We ran r2SCAN meta-GGA on Hf1 N3 P1 in C2/c (for T = 600 K) and found that its frequency ω at which the normalized cumulative κL of 100 nm grains reaches 50% is 115 cm^-1 and its frequency ω at which the normalized cumulative κL of 100 nm grains reaches 90% is 588 cm^-1.
We ran r2SCAN meta-GGA on CaIn2As2 in P63/mmc and found that its net spin moment is 0.00 μB per atom.